Simulation summary

crystal, symmetry, functional, remark, result
SrLaRhO4, I4mm, DFT-r2SCAN, -, interband ε2 at 0.5 eV 0.04; interband ε2 at 0.75 eV 0.00; interband ε2 at 1 eV 0.01; interband ε2 at 1.25 eV 0.30; interband ε2 at 1.5 eV 0.89; interband ε2 at 2 eV 2.6
Ti4RhCu, No. 123, DFT-r2SCAN, -, bulk elastic modulus 151 GPa
C9H7AgN2, P21, r2SCAN+rVV10, -, hull distance 214 meV per atom; E_coh 5.14 eV atom⁻¹; mass density 2.12 g cm⁻³
amorphous Si71P15Al14 oxide, -, r2SCAN+rVV10, a learned potential made the glass; the cells have voids, Cahill–Pohl κ_min at 300 K 1.1 W/(m K); Cahill–Pohl κ_min in the high-temperature limit 1.2 W/(m K); longitudinal sound velocity vl 5.93 km/s; transverse sound velocity vt 3.50 km/s